DFT results

formula & symmetry & theory & remark & total spin moment [μB per formula unit] \\
\hline
BaMn(PO$_4$)$_2$ & No. 12 & r2SCAN+U & - & 0.00 \\
CuGaGe$_2$N$_4$ & No. 82 & r2SCANh & - & 0.00 \\
Tl$_2$CdBr$_8$ & No. 147 & rev-vdW-DF2 & - & 0.00 \\
ZrFeCo$_4$ & No. 216 & SOGGA11 & - & 7.37 \\
calcium scandium ruthenium oxide Ca2ScRuO6 & Fm-3m, cubic & rMS-RPBEl & not the ground state & 3.00 \\
MnCo$_2$Ga$_3$ & No. 123 & r2SCAN & other calculations of this phase find no net moment & 2.60 \\
NaCu$_{11}$Nb$_4$Te$_{16}$ & No. 121 & HSEsol & - & 0.00 \\
ZrTaN$_3$ & No. 185 & r2SCAN & - & 0.00 \\
crichtonite-type BaMn$_3$Ti$_{18}$O$_{38}$ & - & r2SCAN+U & the magnetic order is undecided & 11.00 \\
AuPdCo$_6$In$_4$ & No. 156 & r2SCAN & another spin order may be lower & 10.06 \\
Eu$_2$CdBi$_2$ & No. 36 & r2SCAN+rVV10 & the magnetic order is undecided & 14.0 \\
Ca$_4$GeS$_5$ & No. 44 & HSE06 & - & 0.00 \\